Simulation summary

zinc-blende cadmium sulfide | DFT-HSE06 | calculated band gap: 1.90 eV [measured: band gap 2.42 eV (sphalerite, 298 K)]
LiSbS2 [R-3m] | DFT-HSE06 | calculated band gap: 1.48 eV